{"compound": "ordered Sr₀.₅Ca₀.₅S₃", "space_group": "C2", "method": "r2SCAN+SOC", "valence spin splitting [meV]": 0.00, "conduction spin splitting [meV]": 0.00}